DFT (r2SCAN) predicts that KCdAs [P4/nmm] has a unit cell volume of 165.5 Å³, a number of formula units Z of 2 and a volume per atom of 27.59 Å³.